{"formula": "SbS", "sg": "P-3m1", "xc": "r²SCAN + SOC", "remark": "The undoped crystal's own electrons and holes change the coefficient by 10 μV/K or more up to 10²⁰ per cm³ at 300 K, up to 10²⁰ at 600 K and up to 10²⁰ at 900 K, and the second set's often at heavier doping and lower temperature too. Those values, of which some even have their sign reversed, hang on the gap, and on giving electrons and holes the same relaxation time. r2SCAN usually makes a gap too narrow. HSE06 gives these bands a gap of 0.05 eV", "undoped Seebeck coefficient with scattering by density of states (300 K) [μV/K]": -114, "undoped Seebeck coefficient with scattering by density of states (600 K) [μV/K]": -77, "undoped Seebeck coefficient with scattering by density of states (900 K) [μV/K]": -55}
{"formula": "B20 AlPd", "xc": "HSE06 + SOC", "undoped Seebeck coefficient with scattering by density of states (300 K) [μV/K]": -5, "undoped Seebeck coefficient with scattering by density of states (600 K) [μV/K]": -11, "undoped Seebeck coefficient with scattering by density of states (900 K) [μV/K]": -21}
{"formula": "La3NS3", "sg": "Pnma", "xc": "r²SCAN + SOC", "undoped Seebeck coefficient with scattering by density of states (900 K) [μV/K]": -918}
{"formula": "InAgGeSe4", "sg": "I-4", "xc": "r²SCAN + SOC", "undoped Seebeck coefficient with scattering by density of states (900 K) [μV/K]": -682}
{"formula": "SnSr3Se4", "sg": "P4/mmm", "xc": "r²SCAN + SOC", "remark": "The undoped crystal's own electrons and holes change the coefficient by 10 μV/K or more up to 10¹⁸ per cm³ at 900 K, and the second set's often at heavier doping and lower temperature too. Those values hang on the gap, and on giving electrons and holes the same relaxation time. r2SCAN usually makes a gap too narrow. HSE06 gives these bands a gap of 0.96 eV", "undoped Seebeck coefficient with scattering by density of states (600 K) [μV/K]": 75, "undoped Seebeck coefficient with scattering by density of states (900 K) [μV/K]": 53}
{"formula": "GaHg2CuSe4", "sg": "I-42m", "xc": "r²SCAN + SOC", "remark": "The undoped crystal's own electrons and holes change the coefficient by 10 μV/K or more up to 10¹⁹ per cm³ at 300 K, up to 10²⁰ at 600 K and up to 10²⁰ at 900 K, and the second set's often at heavier doping and lower temperature too. Those values, of which some even have their sign reversed, hang on the gap, and on giving electrons and holes the same relaxation time. r2SCAN can close a real gap", "undoped Seebeck coefficient with scattering by density of states (300 K) [μV/K]": -67, "undoped Seebeck coefficient with scattering by density of states (600 K) [μV/K]": -44, "undoped Seebeck coefficient with scattering by density of states (900 K) [μV/K]": -36}
{"formula": "antiperovskite Sc3InC", "sg": "Pm-3m", "xc": "r²SCAN + SOC", "remark": "The undoped crystal's own electrons and holes change the coefficient by 10 μV/K or more up to 10²⁰ per cm³ at 300 K, up to 10²⁰ at 600 K and up to 10²¹ at 900 K, and the second set's often at heavier doping and lower temperature too. Those values, of which some even have their sign reversed, hang on the overlap, and on giving electrons and holes the same relaxation time. r2SCAN can close a real gap. HSE06 gives these bands no gap", "undoped Seebeck coefficient with scattering by density of states (300 K) [μV/K]": 22, "undoped Seebeck coefficient with scattering by density of states (600 K) [μV/K]": 16, "undoped Seebeck coefficient with scattering by density of states (900 K) [μV/K]": 7}
{"formula": "orthorhombic BaSi2", "sg": "Pnma", "xc": "HSE06 + SOC", "undoped Seebeck coefficient with scattering by density of states (600 K) [μV/K]": 353, "undoped Seebeck coefficient with scattering by density of states (900 K) [μV/K]": 214}
{"formula": "Sr2Sb2O2Se3", "sg": "C2/m", "xc": "r²SCAN + SOC", "remark": "The undoped crystal's own electrons and holes change the coefficient by 10 μV/K or more up to 10¹⁸ per cm³ at 900 K, and the second set's often at heavier doping and lower temperature too. Those values hang on the gap, and on giving electrons and holes the same relaxation time. r2SCAN usually makes a gap too narrow. HSE06 gives these bands a gap of 1.12 eV", "undoped Seebeck coefficient with scattering by density of states (600 K) [μV/K]": 343, "undoped Seebeck coefficient with scattering by density of states (900 K) [μV/K]": 271}
{"formula": "HgAg2GeTe3Se", "sg": "Cm", "xc": "r²SCAN + SOC", "remark": "The undoped crystal's own electrons and holes change the coefficient by 10 μV/K or more up to 10¹⁸ per cm³ at 300 K, up to 10¹⁹ at 600 K and up to 10²⁰ at 900 K, and the second set's often at heavier doping and lower temperature too. Those values, of which some even have their sign reversed, hang on the gap, and on giving electrons and holes the same relaxation time. r2SCAN usually makes a gap too narrow. HSE06 gives these bands a gap of 0.38 eV", "undoped Seebeck coefficient with scattering by density of states (300 K) [μV/K]": -95, "undoped Seebeck coefficient with scattering by density of states (600 K) [μV/K]": -108, "undoped Seebeck coefficient with scattering by density of states (900 K) [μV/K]": -99}
{"formula": "BiLaO4", "sg": "P2_1/c", "xc": "r²SCAN + SOC", "remark": "The undoped crystal's own electrons and holes change the coefficient by 10 μV/K or more up to 10¹⁸ per cm³ at 900 K, and the second set's often at heavier doping and lower temperature too. Those values hang on the gap, and on giving electrons and holes the same relaxation time. r2SCAN usually makes a gap too narrow. HSE06 gives these bands a gap of 2.23 eV", "undoped Seebeck coefficient with scattering by density of states (900 K) [μV/K]": -743}
{"formula": "Ag2HgSiTeSe3", "sg": "Cm", "xc": "r²SCAN + SOC", "remark": "The undoped crystal's own electrons and holes change the coefficient by 10 μV/K or more up to 10¹⁹ per cm³ at 600 K and up to 10²⁰ at 900 K, and the second set's often at heavier doping and lower temperature too. Those values, of which some even have their sign reversed, hang on the gap, and on giving electrons and holes the same relaxation time. r2SCAN usually makes a gap too narrow. HSE06 gives these bands a gap of 0.81 eV", "undoped Seebeck coefficient with scattering by density of states (300 K) [μV/K]": -512, "undoped Seebeck coefficient with scattering by density of states (600 K) [μV/K]": -240, "undoped Seebeck coefficient with scattering by density of states (900 K) [μV/K]": -157}